compound  space group  method  result
monoclinic Zn$_4$PbGeO$_8$  C2/m, monoclinic  DFT (PBEsol)  volume of the conventional unit cell (28 atoms) 319.1 Å³
hexagonal praseodymium silver germanide PrAgGe  P6$_3$mc, hexagonal  DFT (PBE)  volume of the conventional unit cell (Z = 2) 140.8 Å³; volume per atom 23.47 Å³
AuHgZn2As2Br2  Pmma  r2SCAN meta-GGA  volume of the conventional unit cell (16 atoms) 444.6 Å³; volume per atom 27.79 Å³
YCr(BO3)2  R-3  r2SCAN+U  volume of the conventional unit cell (hexagonal axes, Z = 3) 305.7 Å³
cubic WSi$_3$C$_4$  P$\bar{4}$3m, cubic  revPBE  volume of the conventional unit cell (8 atoms) 91.71 Å³
zinc-blende CdSe  F-43m  r2SCAN+D4  volume of the conventional unit cell (8 atoms) 228.2 Å³
cubic copper zirconium oxide Cu$_6$ZrO$_8$  Fm$\bar{3}$m, cubic  r2SCAN meta-GGA  volume of the conventional unit cell (Z = 4) 771.6 Å³; volume per atom 12.86 Å³
rhombohedral nickel aluminum oxide NiAlO$_3$  R3, rhombohedral  r2SCAN+rVV10  volume of the conventional unit cell (hexagonal axes, Z = 6) 261.0 Å³
monoclinic SrCdB$_2$O$_5$  C2/c, monoclinic  PBE0  volume of the conventional unit cell 862.6 Å³; number of formula units Z 8
orthorhombic LiFeIr$_3$Al intermetallic  Amm2, orthorhombic  r2SCAN meta-GGA  volume of the conventional unit cell 155.2 Å³; number of atoms in the cell 12
monoclinic Pd$_6$AuAl$_2$ intermetallic  C2/m, monoclinic  r2SCAN meta-GGA  volume of the conventional unit cell 268.4 Å³; number of formula units Z 2
tetragonal Li$_2$InSn$_2$ intermetallic  I4/mmm, tetragonal  r2SCAN meta-GGA  volume of the conventional unit cell (Z = 2) 214.7 Å³